Computed values

Ba2MnZnSb2F2 in No. 115
functional: r²SCAN
largest local moment: 4.16 Bohr magnetons
saturation magnetisation μ_0M_s: 0.00 T
E(lowest non-FM order) − E(FM): -151 meV per magnetic atom

Ra2MnReO6 in No. 166
functional: r²SCAN
largest local moment: 4.12 Bohr magnetons
saturation magnetisation μ_0M_s: 0.16 T
magnitude of the spin polarization at the Fermi level: 100 %

MnMoBr5 in C2221
functional: r²SCAN+U+rVV10
largest local moment: 4.46 Bohr magnetons
saturation magnetisation μ_0M_s: 0.00 T
E(lowest non-FM order) − E(FM): -99 meV per magnetic atom

Fe7RhH in No. 119
functional: r²SCAN
largest local moment: 2.86 Bohr magnetons
saturation magnetisation μ_0M_s: 2.32 T
magnitude of the spin polarization at the Fermi level: 22 %
E(lowest non-FM order) − E(FM): 164 meV per magnetic atom

Mg2Cr5S7 in No. 1
functional: r²SCAN
largest local moment: 3.46 Bohr magnetons
saturation magnetisation μ_0M_s: 0.00 T
magnitude of the spin polarization at the Fermi level: 0.0 %
E(lowest non-FM order) − E(FM): -41 meV per magnetic atom

Nb2Co4GaGe in No. 123
functional: r²SCAN
largest local moment: 1.32 Bohr magnetons
saturation magnetisation μ_0M_s: 0.56 T
magnitude of the spin polarization at the Fermi level: 95 %
E(lowest non-FM order) − E(FM): 148 meV per magnetic atom

CuHgO2 in No. 88
functional: r²SCAN
largest local moment: 0.59 Bohr magnetons
saturation magnetisation μ_0M_s: 0.00 T
E(lowest non-FM order) − E(FM): -33.9 meV per magnetic atom

Rb2PuCl5 in No. 62
functional: r²SCAN+rVV10
remark: the magnetic order is undecided
largest local moment: 4.72 Bohr magnetons
saturation magnetisation μ_0M_s: 0.25 T
E(lowest non-FM order) − E(FM): 0.0 meV per magnetic atom

CsLaRh4As4 in No. 99
functional: r²SCAN+rVV10
remark: the magnetic order is undecided
largest local moment: 0.29 Bohr magnetons
saturation magnetisation μ_0M_s: 0.03 T
magnitude of the spin polarization at the Fermi level: 11 %
E(lowest non-FM order) − E(FM): -0.1 meV per magnetic atom

MnU2N3 in Immm
functional: r²SCAN
largest local moment: 2.30 Bohr magnetons
saturation magnetisation μ_0M_s: 0.23 T
magnitude of the spin polarization at the Fermi level: 71 %

EuInN in No. 129
functional: r²SCAN
largest local moment: 6.45 Bohr magnetons
saturation magnetisation μ_0M_s: 1.35 T
magnitude of the spin polarization at the Fermi level: 84 %
E(lowest non-FM order) − E(FM): 4 meV per magnetic atom

CsMoCl3 in Cmcm
functional: r²SCAN+U+rVV10
largest local moment: 2.77 Bohr magnetons
saturation magnetisation μ_0M_s: 0.00 T
E(lowest non-FM order) − E(FM): -147 meV per magnetic atom

La3B12O2 in No. 139
functional: PBE
largest local moment: 0.20 Bohr magnetons
saturation magnetisation μ_0M_s: 0.00 T
magnitude of the spin polarization at the Fermi level: 0.0 %
E(lowest non-FM order) − E(FM): -45 meV per magnetic atom

full-Heusler Rh2MnGe
functional: r²SCAN+rVV10
largest local moment: 3.85 Bohr magnetons
saturation magnetisation μ_0M_s: 1.07 T
magnitude of the spin polarization at the Fermi level: 83 %
E(lowest non-FM order) − E(FM): 49 meV per magnetic atom
expt.: saturation moment per atom 1.16 μB (L2_1 Heusler)

MnZrBr6 in No. 163
functional: r²SCAN+U+rVV10
largest local moment: 4.55 Bohr magnetons
saturation magnetisation μ_0M_s: 0.00 T
E(lowest non-FM order) − E(FM): -1 meV per magnetic atom

Li2BaMn2As3 in No. 115
functional: r²SCAN
largest local moment: 4.12 Bohr magnetons
saturation magnetisation μ_0M_s: 0.61 T
magnitude of the spin polarization at the Fermi level: 100 %
E(lowest non-FM order) − E(FM): 17.4 meV per magnetic atom

PuSc2Ru in No. 65
functional: PBE
largest local moment: 4.84 Bohr magnetons
saturation magnetisation μ_0M_s: 0.00 T
magnitude of the spin polarization at the Fermi level: 0.0 %
E(lowest non-FM order) − E(FM): -24 meV per magnetic atom

Gd3Pt2Au4In3 in No. 139
functional: r²SCAN
largest local moment: 7.07 Bohr magnetons
saturation magnetisation μ_0M_s: 0.34 T
magnitude of the spin polarization at the Fermi level: 1 %

NiPS in No. 198
functional: r²SCAN
remark: the magnetic order is undecided
largest local moment: 0.45 Bohr magnetons
saturation magnetisation μ_0M_s: 0.15 T
magnitude of the spin polarization at the Fermi level: 45 %
E(lowest non-FM order) − E(FM): 2 meV per magnetic atom

LiCrVF6 in No. 163
functional: r²SCAN+U
largest local moment: 2.48 Bohr magnetons
saturation magnetisation μ_0M_s: 0.72 T
E(lowest non-FM order) − E(FM): 5.7 meV per magnetic atom

LiAgFeF6 in No. 5
functional: r²SCAN+U
largest local moment: 4.05 Bohr magnetons
saturation magnetisation μ_0M_s: 0.00 T
E(lowest non-FM order) − E(FM): -3.9 meV per magnetic atom

CrC2O4 in No. 12
functional: r²SCAN+U
largest local moment: 3.08 Bohr magnetons
saturation magnetisation μ_0M_s: 0.00 T
E(lowest non-FM order) − E(FM): -3 meV per magnetic atom

RbYbSe2 in No. 166
functional: r²SCAN+rVV10
largest local moment: 0.68 Bohr magnetons
saturation magnetisation μ_0M_s: 0.00 T
magnitude of the spin polarization at the Fermi level: 0.0 %
E(lowest non-FM order) − E(FM): -3 meV per magnetic atom

CeCo2P2 in No. 129
functional: r²SCAN
remark: the magnetic order is undecided
largest local moment: 0.98 Bohr magnetons
saturation magnetisation μ_0M_s: 0.00 T
magnitude of the spin polarization at the Fermi level: 0.0 %
E(lowest non-FM order) − E(FM): -2 meV per magnetic atom

TiNiSi-type MnNiGe
functional: r²SCAN
largest local moment: 3.53 Bohr magnetons
saturation magnetisation μ_0M_s: 0.98 T
magnitude of the spin polarization at the Fermi level: 3 %
E(lowest non-FM order) − E(FM): 38.4 meV per magnetic atom

HfTiH3 in No. 67
functional: r²SCAN
remark: the magnetic order is undecided
largest local moment: 0.23 Bohr magnetons
saturation magnetisation μ_0M_s: 0.11 T
magnitude of the spin polarization at the Fermi level: 12 %
E(lowest non-FM order) − E(FM): 4 meV per magnetic atom

Lu2Ni3B6 in No. 65
functional: r²SCAN
remark: the magnetic order is undecided
largest local moment: 0.23 Bohr magnetons
saturation magnetisation μ_0M_s: 0.05 T
magnitude of the spin polarization at the Fermi level: 10 %
E(lowest non-FM order) − E(FM): 1 meV per magnetic atom

Rb2Ni(PO4)(OH) in No. 9
functional: r²SCAN
remark: the magnetic order is undecided
largest local moment: 1.62 Bohr magnetons
saturation magnetisation μ_0M_s: 0.15 T
E(lowest non-FM order) − E(FM): 0.0 meV per magnetic atom

Na7Co4O12 in C2
functional: r²SCAN
remark: the magnetic order is undecided
largest local moment: 0.99 Bohr magnetons
saturation magnetisation μ_0M_s: 0.25 T
magnitude of the spin polarization at the Fermi level: 100 %

dibarium nitride (Ba2N) in No. 162
functional: r²SCAN
largest local moment: 0.06 Bohr magnetons
saturation magnetisation μ_0M_s: 0.04 T
magnitude of the spin polarization at the Fermi level: 99 %
E(lowest non-FM order) − E(FM): 192 meV per magnetic atom

MnVO3(SO4) in No. 4
functional: r²SCAN+U+rVV10
remark: the magnetic order is undecided
largest local moment: 3.26 Bohr magnetons
saturation magnetisation μ_0M_s: 0.34 T
E(lowest non-FM order) − E(FM): 0.0 meV per magnetic atom

TlCoF6 in No. 2
functional: HSE06
largest local moment: 3.19 Bohr magnetons
saturation magnetisation μ_0M_s: 0.00 T
E(lowest non-FM order) − E(FM): -8 meV per magnetic atom